C10H12S4 (space group #2) | r²SCAN+rVV10 shifted to the HSE06 gap | n(0): 1.95 | high-frequency dielectric constant: 3.79 | real refractive index (589 nm): 2.02 | optical anisotropy Δn in the long-wavelength limit: 0.498 | birefringence value (Δn) at λ = 589 nm: 0.571 | Abbe value: 14
Zn3BeTe4 (space group #215) | r²SCAN+rVV10 shifted to the HSE06 gap | n(0): 2.70 | high-frequency dielectric constant: 7.26 | real refractive index (589 nm): 2.91 | Abbe value: 9.7 | photon energy hν at the 1 per micron onset of direct absorption: 2.86 eV | theoretical absorption onset energy minus bandgap: 0.08 eV
SrHfO3 (space group R-3c) | DFT (PBEsol) | cell volume per atom: 13.5 A^3/atom
Mo3S3SeTe2 (space group #8), free-standing 2D crystal, 1 layer | vdW-DF3-opt1 (remark: doubtful) | E_vac − E_VBM: 5.09 eV
MgPd4Pt3 (space group #12) | DFT (r2SCAN) | nearest-neighbour bond length d(Mg–Pd): 2.73 Å | nearest-neighbour bond length d(Pd–Pt): 2.74 Å
Ba2NiAsN (space group #123) | DFT (r2SCAN) | mean Bader basin volume V_Bader of Ba: 25.7 Å3 | mean Bader basin volume V_Bader of Ni: 18.4 Å3 | mean Bader basin volume V_Bader of As: 35.8 Å3 | mean Bader basin volume V_Bader of N: 14.7 Å3
Y5ScPt6 (space group #12), neutral Va_Y (next to 8 Pt, 2 Sc and 4 Y), 24-atom cell | DFT (PBEsol) | mean density of states in a window of roughly ±0.4 eV centred on EF: 0.575 states/eV per atom
Ca3AlGa2Si2TaO14 (space group C2) | HSE06+BSE | ground-state direct-exciton binding energy: 1.284 eV | energy of the lowest optically active exciton: 4.840 eV | index of refraction n at a wavelength of 589 nm accounting for electron-hole attraction: 1.881
Sc6SbSe4 (space group #63) | r²SCAN+rVV10 | crystallographic density Dx: 5.04 g cm⁻³ | energy above the convex hull of competing phases: 44 meV per atom | cohesive energy: 5.10 eV atom⁻¹ | N(EF): 0.69 per eV per atom
Na2Mg2FeH8 (space group Pbam), electrons | HSE06 + spin-orbit coupling | highest power factor normalised by the relaxation time at 300 K: 14 ×10¹⁰ W/(m K² s) | highest power factor normalised by the relaxation time at 600 K: 39 ×10¹⁰ W/(m K² s) | highest power factor normalised by the relaxation time at 900 K: 63 ×10¹⁰ W/(m K² s)
Zr5In3S (space group #193) | DFT (r2SCAN) | ΔHf: -0.77 eV atom⁻¹
PaO2I (space group #63) | r²SCAN+rVV10 | elastic constant C11: 347 GPa | elastic constant C12: 6.9 GPa | elastic constant C13: 15.9 GPa | elastic constant C22: 36.2 GPa | elastic constant C23: 17.4 GPa | elastic constant C33: 151 GPa
ordered Ta0.5Nb0.5Pd (space group #123) | DFT (PBEsol) | lowest zone-centre optic mode frequency (negative when imaginary): 101.6 1/cm | phonon-induced electrical resistivity parallel to the basal plane at 300 K: 15.14 μΩ·cm | c-axis resistivity due to electron-phonon scattering at 300 K: 12.13 μΩ·cm | e-ph coupling constant: 0.501 | electron MFP at 300 K: 5.875 nm
ordered MgSi0.5Ge0.5P0.5Sb1.5 (space group #1) | HLE16 | reciprocal of the direction-averaged inverse hole effective mass: 0.220 m_e
Nb5Fe4Au (space group #123) | DFT (r2SCAN) (remark: doubtful) | K0: 173 GPa
MnPd5S (space group #123) | DFT (r2SCAN) | shear modulus μ: 49.8 GPa | elastic modulus: 135 GPa | Poisson ratio (ν): 0.36 | crystallographic density Dx: 9.68 g cm⁻³ | bulk modulus: 156 GPa | universal elastic anisotropy (AU): 0.37
MgPd2Au8 (space group #71) | DFT (r2SCAN) | electric field gradient (EFG) Vzz at magnesium nuclei: -0.72 ×10²¹ V/m² | (Vxx − Vyy)/Vzz at the Mg site: 0.39 | magnitude of CQ(Mg): 3.45 MHz | maximum magnesium nuclear quadrupole resonance (NQR) frequency: 1.01 MHz | electric field gradient (EFG) Vzz at palladium nuclei: -1.03 ×10²¹ V/m²
NbBeBi (space group Cmcm) | r²SCAN+rVV10 | interband part of Im ε(ω) at a photon energy of 0.5 eV: 31 | interband part of Im ε(ω) at a photon energy of 0.75 eV: 30 | interband part of Im ε(ω) at a photon energy of 1 eV: 25 | interband part of Im ε(ω) at a photon energy of 1.25 eV: 17 | interband part of Im ε(ω) at a photon energy of 1.5 eV: 17 | interband part of Im ε(ω) at a photon energy of 2 eV: 19
Fm-3m Al(110) on P-3m1 Mg3Sb2(10-11) | r²SCAN+rVV10 | shortest distance across the interface: 2.65 Å | interfacial dipole energy: 0.911 eV
Cu13Au2 (space group #2) | DFT (r2SCAN) | ⟨q_Bader⟩(Cu): 0.08 e | ⟨q_Bader⟩(Au): -0.54 e
C12H8MnN4S2 (space group #15), (0 1 0) surface, terminated by 4 H (out of MnH4S2), with 2 C, 2 C, 2 C, 2 C, 2 H, C2N2, 2 H, MnS2 (out of MnH4S2) and 2 C beneath | r²SCAN+rVV10 | outward displacement of the outermost H atoms relative to the slab centre: -0.10 Å
HfRh4Zn3 (space group #123) | DFT (r2SCAN) | density of electronic states at εF: 0.33 per eV per atom
Tl2TeI2Cl4 (space group #87) | r²SCAN+rVV10 | theoretical band-gap energy: 1.97 eV
ordered Ge0.5Sn0.5O2 (space group #5), at 2.5 GPa | DFT (LDA) | theoretical band-gap energy: 1.37 eV
CaY2Se4 (space group Imma) | r²SCAN and r²SCAN+rVV10 | high-frequency dielectric constant: 5.89 | lattice contribution to the static dielectric constant: 7.63 | n: 2.43 | birefringence: 0.081 | reflectivity below the band gap: 0.173 | electronic contribution to the polarizability: 28.9 Å³ per formula unit
YAlSi (space group #194), (10-13) surface | DFT (r2SCAN) | surface formation energy: 1.13 J m-2
Sr6TiO8 (space group #225), Sr_i | hybrid DFT (HSE06) (remark: further charges may be stable) | (2+/1+) charge transition level above the VBM: 3.84 eV | (2+/1+) charge transition level below the CBM: 0.90 eV
YAgSeS (space group #4) | HSE06 + spin-orbit coupling | electrical conductivity per relaxation time σ/τ of the undoped material at 900 K: 2e-05 ×10¹⁸ per Ω m s
SrCa2F7 (space group #12) | hybrid DFT (HSE06) | largest absolute integrated magnetization in any F atomic sphere: 0.61 μB
ZrSnSSe3 (space group P3m1) | vdW-DF | cell volume per atom: 28.1 A^3/atom
I4/mcm CuAl2(110) on P63/mmc LaSeF(10-10), fit 2 | r²SCAN+rVV10 | shortest distance across the interface: 1.80 Å | interfacial dipole energy: 1.00 eV
KV2Br6 (space group P-31m), no spin | vdW-DF-cx | mean density of states in a window of roughly ±0.4 eV centred on EF: 1.215 states/eV per atom | relative energy vs. FM start: 974.0 meV per V atom